Simulation summary

At the MS-B86bl level, LiN2Ta [I-42d, #122] shows a cell volume V (16 atoms) of 214.1 Å³ and a volume per atom of 13.38 Å³.
According to r2SCAN+rVV10, F4LiO2Re [P-42_1m, #113] has a cell volume V of 189.3 Å³ and a number of atoms in the cell of 16.
According to LDA, GeSeSnTe [Pmn2_1, #31] has a cell volume V of 206.8 Å³ and a number of formula units Z of 2.
According to r²SCAN, Li2CaHfO4 [I-4m2] has a cell volume V of 187.7 Å³ and a number of atoms in the cell of 16.